DFT results

## Eu1 Ge1 K1 S4 (P2_1, No. 4)
PBE results
unit cell volume: 382.9 Å³
number of formula units Z: 2
volume per atom: 27.35 Å³

## Cd1 Hg3 Se2 Te2 (Pm, No. 6)
PBEsol results
unit cell volume: 252.9 Å³
number of formula units Z: 1
volume per atom: 31.61 Å³

## rock-salt ThAs
PBE results
unit cell volume (8 atoms): 217.1 Å³
volume per atom: 27.14 Å³

## Ga2 Pd1 Pt1 Zr2 (P-6m2, No. 187)
SevenNet-l3i5 (machine-learned potential) results
unit cell volume (Z = 1): 105.5 Å³

## W2S3Te (Pmc21)
PBE+D3(BJ) results
unit cell volume (12 atoms): 230.9 Å³

## Ag1 Lu1 Se1 Te1 (R-3m, No. 166)
HSE06 results
unit cell volume (hexagonal axes, 24 atoms): 637.7 Å³

## Hf1 Mo1 S2 Te2 (P-6m2, No. 187)
vdW-DF-cx results
unit cell volume: 131.4 Å³
number of formula units Z: 1

## Cs1 Hf2 Lu1 O6 (P-31m, No. 162)
r2SCAN results
unit cell volume (Z = 1): 199.2 Å³

## B1 Cu1 S2 (P2_1, No. 4)
PET-OMat-S (machine-learned potential) results
unit cell volume (Z = 2): 127.0 Å³
volume per atom: 15.87 Å³

## Nb1 Np1 O5 (C2/m, No. 12)
r2SCAN results
unit cell volume: 446.3 Å³
number of formula units Z: 4

## BaBe4Si3 (P4/mmm)
r2SCAN results
unit cell volume (8 atoms): 133.3 Å³
volume per atom: 16.66 Å³

## As1 Te1 U1 (P4/nmm, No. 129)
HISS results
unit cell volume (6 atoms): 153.0 Å³
volume per atom: 25.50 Å³

## ordered Na0.75Li0.25PO3 (C2, No. 5)
r2SCAN results
unit cell volume (80 atoms): 977.6 Å³

## Te1 Y1 (P4/nmm, No. 129)
PBEsol results
unit cell volume (4 atoms): 111.5 Å³

## KSmP2S6 (P21)
r2SCAN+rVV10 results
unit cell volume (20 atoms): 470.2 Å³
volume per atom: 23.51 Å³

## Cd1 Sb2 Sn1 (R3m, No. 160)
PBEsol results
unit cell volume (hexagonal axes): 412.0 Å³
number of formula units Z: 3

## Ge1 Sn1 (P6_3mc, No. 186)
GFN1-xTB (tight binding) results
unit cell volume: 113.1 Å³
number of formula units Z: 2

## Ir1 Ni3 Sc2 (R-3m, No. 166)
HSE06 results
unit cell volume (hexagonal axes, 18 atoms): 255.3 Å³

## Se7 Sn4 Te1 Zn4 (P3m1, No. 156)
r2SCAN results
unit cell volume: 485.2 Å³
number of formula units Z: 1
volume per atom: 30.32 Å³

## Bi3Mg2Br4 (P3)
r2SCAN+rVV10 results
unit cell volume (36 atoms): 1136 Å³

## CuMnSeI (I212121)
HSE06 results
unit cell volume: 437.9 Å³
number of formula units Z: 4

## ordered BaZr0.5Ti0.5O3 (P4mm, No. 99)
MACE-MPA-0 (machine-learned potential) results
unit cell volume (10 atoms): 143.1 Å³

## NaBaTeF (P4/nmm)
PET-MAD-S 1.6+D3(BJ) (machine-learned potential) results
unit cell volume (Z = 2): 215.5 Å³
volume per atom: 26.93 Å³

## Hg1 N3 (P2_1/c, No. 14)
r2SCAN+rVV10 results
unit cell volume (16 atoms): 252.3 Å³